Calculated properties

[vdW-DF3-opt2] BiCuOSe (bismuth copper oxyselenide) in P4/nmm, no. 129: volume per atom = 17.4 Å³/atom
[DFT (r2SCAN)] BaAgIn₅ in P4/mmm, no. 123: colour parameter L* = 89, CIE 1976 a* coordinate = 1, b* = 2, C* value in CIELAB color space = 2